With r²SCAN, we obtain for Zr2CS MAX phase a dNN(Zr–C) of 2.33 angstrom and a dNN(Zr–S) of 2.69 angstrom.

With r2SCAN+rVV10, we obtain for La4BiSe3 [I4/mmm] a dNN(La–Se) of 3.01 angstrom and a dNN(La–Bi) of 3.12 angstrom.

With r²SCAN, we obtain for Eu2RhSbO7 [Imma] a dNN(Sb–O) of 1.98 angstrom, a dNN(Rh–O) of 2.01 angstrom and a dNN(Eu–O) of 2.23 angstrom.

Calculations on BaSnF4 [Cmcm] with r²SCAN yield a dNN(Sn–F) of 2.08 angstrom and a dNN(Ba–F) of 2.49 angstrom.

With r²SCAN, we obtain for TlCr2RhO8 [P-3m1] a dNN(Cr–O) of 1.60 angstrom, a dNN(Rh–O) of 1.96 angstrom and a dNN(Tl–O) of 2.96 angstrom.

With r2SCAN+rVV10, we obtain for C20H14N2O2 [P-1] a dNN(H–O) of 1.00 angstrom, a dNN(C–H) of 1.08 angstrom, a dNN(C–N) of 1.32 angstrom, a dNN(C–O) of 1.34 angstrom and a minimum C–C interatomic distance of 1.37 angstrom.

Calculations on TaGe [Immm] with r²SCAN yield a minimum Ge–Ge interatomic distance of 2.45 angstrom and a dNN(Ta–Ge) of 2.67 angstrom.

With r2SCAN+rVV10, we obtain for CsAuSe4 [Cmcm] a minimum Se–Se interatomic distance of 2.32 angstrom, a dNN(Au–Se) of 2.53 angstrom and a dNN(Cs–Se) of 3.67 angstrom.

With r2SCAN+rVV10, we obtain for K2SnTeSe2 [P-1] a dNN(Sn–Se) of 2.48 angstrom, a dNN(Sn–Te) of 2.80 angstrom and a dNN(K–Se) of 3.30 angstrom.

Calculations on FeSn3 [Cmce] with r²SCAN yield a minimum Fe–Fe interatomic distance of 2.55 angstrom and a dNN(Fe–Sn) of 2.74 angstrom.

With r2SCAN+rVV10, we obtain for Au3InBi2 [Cmcm] a minimum Au–Au interatomic distance of 2.78 angstrom, a dNN(Au–In) of 2.84 angstrom and a dNN(Au–Bi) of 2.94 angstrom.

With r²SCAN, we obtain for Na2Np2VS6 [C2/m] a dNN(V–S) of 2.53 angstrom, a dNN(Np–S) of 2.70 angstrom and a dNN(Na–S) of 2.87 angstrom.

Calculations on Sr2NiZrO6 [Fm-3m] with r2SCAN+U yield a dNN(Ni–O) of 1.87 angstrom, a dNN(Zr–O) of 2.06 angstrom and a dNN(Sr–O) of 2.77 angstrom.

Calculations on Ti4Nb2C3As3 [C2/c] with r²SCAN yield a dNN(Ti–C) of 2.16 angstrom, a dNN(Nb–C) of 2.19 angstrom and a dNN(Ti–As) of 2.59 angstrom.

Calculations on BaPdCuGe2 [I-4m2] with r²SCAN yield a dNN(Cu–Ge) of 2.50 angstrom, a dNN(Pd–Ge) of 2.50 angstrom and a dNN(Ba–Ge) of 3.48 angstrom.

Calculations on Tl3Cr2Cl9 [P6_3/mmc] with r2SCAN+U+rVV10 yield a dNN(Cr–Cl) of 2.29 angstrom and a dNN(Tl–Cl) of 3.25 angstrom.

With r2SCAN+rVV10, we obtain for K2Np2TiS6 [C2/m] a dNN(Ti–S) of 2.50 angstrom, a dNN(Np–S) of 2.75 angstrom and a dNN(K–S) of 3.14 angstrom.

With r²SCAN, we obtain for La2CuAg3Al4 [P-4m2] a dNN(Ag–Al) of 2.56 angstrom, a dNN(Cu–Al) of 2.56 angstrom and a dNN(La–Al) of 3.39 angstrom.

Calculations on YPd4Zn3 [R-3m] with r²SCAN yield a dNN(Pd–Zn) of 2.47 angstrom and a dNN(Y–Pd) of 2.88 angstrom.

Calculations on SrPd2GaAl [P4/nmm] with r²SCAN yield a dNN(Pd–Al) of 2.53 angstrom, a dNN(Pd–Ga) of 2.58 angstrom and a dNN(Sr–Pd) of 3.33 angstrom.

With r²SCAN, we obtain for La2Co15Cu2 [R-3m] a minimum Co–Co interatomic distance of 2.37 angstrom, a minimum Cu–Cu interatomic distance of 2.38 angstrom and a dNN(La–Cu) of 2.93 angstrom.

With r2SCAN+U, we obtain for Ba2Bi2CuZnF14 [C2/c] a dNN(Cu–F) of 1.91 angstrom, a dNN(Zn–F) of 1.92 angstrom, a dNN(Bi–F) of 2.21 angstrom and a dNN(Ba–F) of 2.65 angstrom.

Calculations on Ba3SrNi2 [C2/m] with r2SCAN+rVV10 yield a minimum Ni–Ni interatomic distance of 2.28 angstrom, a dNN(Ba–Ni) of 2.95 angstrom and a dNN(Sr–Ni) of 3.01 angstrom.

With r2SCAN+U, we obtain for Cs3Rb2NpF9 [P-3m1] a dNN(Np–F) of 2.17 angstrom, a dNN(Rb–F) of 2.67 angstrom and a dNN(Cs–F) of 2.87 angstrom.

With r²SCAN, we obtain for YMg2Al [F-43m] a minimum Mg–Mg interatomic distance of 3.07 angstrom and a dNN(Y–Al) of 3.07 angstrom.

Calculations on RbKMg2Sb2 [P4mm] with r2SCAN+rVV10 yield a dNN(Mg–Sb) of 2.91 angstrom, a dNN(K–Sb) of 3.64 angstrom and a dNN(Rb–Sb) of 3.68 angstrom.

With r2SCAN+rVV10, we obtain for Cs2Ag2TiSe4 [C222] a dNN(Ti–Se) of 2.42 angstrom, a dNN(Ag–Se) of 2.64 angstrom and a dNN(Cs–Se) of 3.60 angstrom.

Calculations on YPd3Zn9 [C2/m] with r²SCAN yield a minimum Zn–Zn interatomic distance of 2.54 angstrom, a dNN(Pd–Zn) of 2.57 angstrom and a dNN(Y–Zn) of 3.06 angstrom.

Calculations on HfMoGa [Imma] with r²SCAN yield a minimum Mo–Mo interatomic distance of 2.62 angstrom, a minimum Ga–Ga interatomic distance of 2.63 angstrom and a dNN(Hf–Mo) of 3.06 angstrom.

Calculations on Sr3Pt [P6322] with r²SCAN yield a dNN(Sr–Pt) of 3.01 angstrom.

Calculations on Cu6SnWSe8 [F-43m] with r²SCAN yield a dNN(W–Se) of 2.40 angstrom, a dNN(Cu–Se) of 2.41 angstrom and a dNN(Sn–Se) of 2.57 angstrom.

With r²SCAN, we obtain for LaMgGa2 [Pnma] a minimum Ga–Ga interatomic distance of 2.48 angstrom, a dNN(Mg–Ga) of 2.74 angstrom and a dNN(La–Ga) of 3.22 angstrom.